DFT results

According to PET-OMat-S (machine-learned potential), TiWNi2Al4 (Pmm2) has an energy of formation of -0.3 eV per atom.